{"formula": "SiO2", "sg": "I4/mmm, tetragonal", "expt.": "SiO2 (hexagonal): density = 2650 kg/m³ (298 K); SiO2 (α-quartz, P3121): cohesive energy = 6.41 eV per atom", "xc": "r2SCAN meta-GGA", "energy above hull [meV/atom]": 18, "cohesive energy [eV/atom]": 6.45, "density [g/cm³]": 1.79}
{"formula": "Bi6TeO12", "sg": "R-3", "xc": "r2SCAN meta-GGA", "energy above hull [meV/atom]": 12, "cohesive energy [eV/atom]": 3.91, "density [g/cm³]": 8.79, "formation energy with spin-orbit coupling [eV/atom]": -1.127}
{"formula": "AlSe", "sg": "C2/m", "xc": "r2SCAN+rVV10", "energy above hull [meV/atom]": 33, "cohesive energy [eV/atom]": 4.02, "density [g/cm³]": 3.49}
{"formula": "V2Pd3S8", "sg": "P-3m1, trigonal", "xc": "r2SCAN+rVV10", "energy above hull [meV/atom]": 53, "cohesive energy [eV/atom]": 4.34, "density [g/cm³]": 3.91}
{"formula": "NiCs2Br5", "sg": "I4mm, tetragonal", "xc": "r2SCAN+U+rVV10", "energy above hull [meV/atom]": 100, "density [g/cm³]": 4.18}
{"formula": "Tl2RuBr6", "sg": "C2/m", "xc": "r2SCAN+rVV10", "energy above hull [meV/atom]": 0.0, "cohesive energy [eV/atom]": 2.93, "density [g/cm³]": 6.27, "formation energy with spin-orbit coupling [eV/atom]": -0.638}
{"formula": "ErPrS3", "sg": "P21/m, monoclinic", "xc": "r2SCAN meta-GGA", "remark": "4f levels left out", "energy above hull [meV/atom]": 0.0, "density [g/cm³]": 5.80}
{"formula": "Ga2TlKBr8", "sg": "R-3, rhombohedral", "xc": "r2SCAN+rVV10", "energy above hull [meV/atom]": 17, "cohesive energy [eV/atom]": 2.92, "density [g/cm³]": 4.26, "formation energy with spin-orbit coupling [eV/atom]": -1.137}
{"formula": "TiZnY2O6", "sg": "P21/c, monoclinic", "xc": "r2SCAN meta-GGA", "energy above hull [meV/atom]": 24, "cohesive energy [eV/atom]": 6.44, "density [g/cm³]": 5.65}
{"formula": "α-VO(SO4)", "sg": "P4/n", "expt.": "density = 3.36 g/cm³ (α, powder, X-ray density)", "xc": "r2SCAN+U+rVV10", "energy above hull [meV/atom]": 11, "density [g/cm³]": 3.52}
{"formula": "PtCeBa2O6", "sg": "Fm-3m, cubic", "xc": "r2SCAN meta-GGA", "energy above hull [meV/atom]": 0.0, "cohesive energy [eV/atom]": 5.72, "density [g/cm³]": 7.81, "formation energy with spin-orbit coupling [eV/atom]": -2.652}
{"formula": "V2I3Br", "sg": "C2/m, monoclinic", "xc": "r2SCAN+U+rVV10", "energy above hull [meV/atom]": 12, "density [g/cm³]": 4.98, "formation energy with spin-orbit coupling [eV/atom]": -0.856}